First-principles data

crystal  symmetry  case  method  remark  result
C12H24MgO2  P-1  -  r²SCAN+rVV10 shifted to the HSE06 gap  -  direct absorption edge (α = 1 μm⁻¹) 4.73 eV; calculated optical absorption onset relative to E_g 0.05 eV; direct absorption edge (α = 10 μm⁻¹) 6.21 eV; α at 589 nm (direct transitions only) 0.00 per μm; η_max of an ideal 0.5 μm thick solar cell (direct transitions only) 0.0 %
C10H14F3NO3S  P21  -  r²SCAN+rVV10  -  hole effective mass along [010] 1.8 mₑ; hole effective mass at 4° from the c* axis 22 mₑ
LaFe3Si2  P63/mmc, no. 194  -  r²SCAN  -  shear elastic modulus 68.5 GPa; E 171 GPa; Poisson's ratio ν 0.25; crystal density 6.14 g/cm3; K 112 GPa; A_U 0.12
SrTmAgSe3  P21/m, no. 11  -  r²SCAN+rVV10  4f levels left out  E_hull 1 meV atom⁻¹; crystal density 6.58 g/cm3
Hf6Zn5Ga  Immm, no. 71  -  r²SCAN  -  interband contribution to ε_2 at 0.5 eV 31; interband contribution to ε_2 at 0.75 eV 28; interband contribution to ε_2 at 1 eV 23; interband contribution to ε_2 at 1.25 eV 22; interband contribution to ε_2 at 1.5 eV 27; interband contribution to ε_2 at 2 eV 28
1L-MoSSe (S side down) supported on Mo(100)  -  -  r²SCAN+rVV10 with HSE06 band edges  the sheet didn't stay whole; this method failed a lab check: a barrier's change between two contacts, against spectra  n-type Schottky barrier height 0.724 eV; p-type Schottky barrier height 1.223 eV
BaCrF7  P21/c, no. 14  -  HSE  -  calculated smallest direct gap 0.23 eV
FeNiAl5  Amm2, no. 38  -  r²SCAN  -  heat of formation -0.3 eV atom⁻¹
Ti5Si4  P41212, no. 92  hafnium replacing titanium (Hf_Ti) (14-fold site), site fraction 1/20  HSE  doubtful: it includes the strain energy of another functional's geometry  substitution energy 0.6 eV
Ga2Al4P3As3  Pmm2, no. 25  -  GGA-PBEsol  -  lowest q = 0 optical phonon frequency ν_opt (minus sign if imaginary) 58.41 cm⁻¹
Ho2CdS4  Fd-3m  -  r²SCAN+rVV10  -  mean atomic volume 25 A^3/atom
LaYAg  I4mm, no. 107  -  r²SCAN  -  net magnetization 0.4 μB/atom
NaMg2TiF8  Cmmm, no. 65  -  r²SCAN+U  -  calculated smallest direct gap 2.05 eV
Mn5Se8  P-3m1  -  r²SCAN  -  bulk modulus K 38 GPa
NbRuRhAl  I-4m2, no. 119  -  GGA-PBEsol  -  lowest q = 0 optical phonon frequency ν_opt (minus sign if imaginary) 158.9 cm⁻¹
Ni6Zn5Ga  P2/m, no. 10  -  r²SCAN  -  electronic density of states at the Fermi level N(E_F) 0.29 per eV per atom